DFT results

With PET-OMAD-S (machine-learned potential), we obtain for rhombohedral Cl3Ge2Hg2N3 (R3, No. 146) a volume of the conventional unit cell (hexagonal axes, 30 atoms) of 508.6 Å³ and a volume per atom of 16.95 Å³.

Calculations on orthorhombic AsGa2In2P3 (Cmm2, No. 35) with r2SCAN yield a unit-cell volume (16 atoms) of 376.4 Å³.

Calculations on Ca3Ag2Ge3 (Cmcm) with r2SCAN yield a cell volume V of 718.4 Å³ and a number of formula units Z of 4.

With r2SCAN+D4, we obtain for MnP-type GePd a unit-cell volume (Z = 4) of 127.8 Å³.

With vdW-DF3-opt2, we obtain for Cd2AsI (I-42d) a cell volume (16 atoms) of 546.3 Å³ and a volume per atom of 34.15 Å³.

With PET-OMat-S (machine-learned potential), we obtain for rhombohedral Mg2SeTe3Zn2 (R3m, No. 160) a volume of the unit cell (hexagonal axes, 24 atoms) of 723.5 Å³ and a volume per atom of 30.15 Å³.

With optB88-vdW, we obtain for BeSiP2 (P-6m2) a conventional cell volume (4 atoms) of 68.37 Å³.

With PBE, we obtain for orthorhombic AsGa5Sb4 (Imm2, No. 44) a conventional cell volume of 574.3 Å³ and a number of formula units Z of 2.